Simulation summary

## cubic ScCuSn [F-43m, no. 216]
DFT (r2SCAN) results
density: 6.322 g/cm³
mean distance to the nearest neighbour: 2.686 Å
lattice constant a: 6.203 Å
mean distance from the Cu site to its 8 nearest neighbours: 2.686 Å

## cubic ScCuGe [F-43m, no. 216]
DFT (r2SCAN) results
density: 5.82 g/cm³
energy above competing phases: 75 meV/atom
cohesive energy: 4.57 eV/atom
states at Fermi level: 0.10 per eV per atom

## NaAgTe [Pnma]
DFT (r2SCAN) results
density: 5.67 g/cm³
energy above competing phases: -29 meV/atom
cohesive energy: 2.73 eV/atom

## SrTaO2N [P4/mbm]
DFT (r2SCAN) results
density: 8.05 g/cm³
cohesive energy: 6.67 eV/atom